DFT results

When SnZnCu₂S₄ (space group I-42m) is calculated with MACE-MPA-0 (machine-learned potential), the unit-cell volume is 326.6 Å³, the number of atoms in the cell is 16 and the volume per atom is 20.41 Å³. We ran r2SCAN on ordered Ge₀.₁₂₅Si₀.₈₇₅C (space group P6₃mc) and found that its unit-cell volume is 336.6 Å³ and its number of atoms in the cell is 32.